Simulation summary

At the r²SCAN level, GaNiPd3 (C2/m) shows a shortest Ni–Ni distance of 2.42 Å and a distance between the nearest palladium and gallium atoms of 2.54 Å. At the HSE06 with spin–orbit coupling level, hole transport in As2Be2Mg (P-3m1) shows a maximum S²σ/τ at 300 K for abs(S) ≥ 100 μV/K of 2.9 ×10¹⁰ W/(m K² s), a maximum S²σ/τ at 600 K for abs(S) ≥ 100 μV/K of 16 ×10¹⁰ W/(m K² s) and a maximum S²σ/τ at 900 K for abs(S) ≥ 100 μV/K of 35 ×10¹⁰ W/(m K² s).